Calculations on C14H14CdN4O4 in Iba2, #45 with r²SCAN+rVV10 yield a nearest neighbours (N–H) of 1.01 Å, a nearest neighbours (C–H) of 1.08 Å, a nearest neighbours (C–O) of 1.26 Å, a nearest neighbours (C–N) of 1.34 Å, a nearest neighbours (O–N) of 1.37 Å and a nearest neighbours (C–C) of 1.38 Å.
Calculations on OsSb2 in Pnnm with DFT (r2SCAN) yield a nearest neighbours (Os–Sb) of 2.65 Å.
With DFT (r2SCAN), we obtain for tetrataenite (FeNi) a nearest neighbours (Fe–Ni) of 2.51 Å.
With DFT (r2SCAN), we obtain for YIr2Si2 in P4/nmm a nearest neighbours (Ir–Si) of 2.36 Å and a nearest neighbours (Y–Ir) of 3.12 Å.